Calculated properties

At the r2SCAN+rVV10 level, C15H11N3O3 (Cc) shows a bulk modulus K of 15 GPa. At the r²SCAN level, Al3Ni6Ti (#11) shows a DOS at the Fermi level of 0.58 per eV per atom.